compound  symmetry  case  method  remark  result
Au(001)/Y$_2$SiO$_5$(001) interface  -  -  r2SCAN+rVV10  this method failed a lab check: a work of adhesion's change between two substrates  W$_{sep}$ 0.84 J m-2; adhesion work (no more than twice the surface energy of the metal) 0.84 J m-2; wetting angle 113 degrees
AgBSe2  -  Ge substituting for B in a sheet, 1 in 8  mBEEF  -  cell spin magnetic moment 1 μ_B; maximum local spin moment 0.159 μ_B
MgZn4Se5  P3m1  Zn vacancy, site 1b at 1/3 2/3 0.7  r2SCAN with HSE06 band edges  -  0–0 transition energy for electron capture starting from charge state -1 1.34 eV; relaxation energy for electron capture in charge state -1 0.37 eV; mean phonon energy E$_{ph}$ for capture of an electron by the -1 charge state 22 meV; lower bound to the Huang-Rhys S factor for electron capture at a centre in charge state -1 16.4; classical barrier for nonradiative electron capture in the -1 charge state 0.64 eV; emission maximum assuming radiative electron capture by a center of charge -1 0.97 eV
Ag$_2$AsO$_6$Ta  P$\bar{1}$  -  SevenNet-l3i5 (machine-learned potential)  -  heat of formation -1.4 eV/atom